Computed values

formula  space group  method  result
anatase TiO2  I4_1/amd  DFT (LDA)  cell volume V 132.9 Å³; number of formula units Z 4; volume per atom 11.07 Å³
NaCl-type PuAs  -  DFT-HSE06  unit cell volume 206.0 Å³; number of atoms in the cell 8
SrCaSb4O8  Cm  MACE-MPA-0+D3(BJ) (machine-learned potential)  unit cell volume 494.5 Å³; number of atoms in the cell 28
Y2GaSnGe  Cm  MACE-MPA-0 (machine-learned potential)  unit-cell volume 239.4 Å³; number of formula units Z 2
Sr2RuS4  I4/mmm  DFT (LDA)  unit cell volume (Z = 2) 301.5 Å³; volume per atom 21.53 Å³
Y2CF2  P-3m1  DFT-r2SCAN  conventional cell volume 73.51 Å³; number of formula units Z 1
Hf4MoIr3  I4/mmm  DFT-PBEsol  conventional cell volume (Z = 2) 273.1 Å³; volume per atom 17.07 Å³
ZnBe2O3  Imm2  DFT-r2SCAN  volume of the unit cell 98.52 Å³; number of formula units Z 2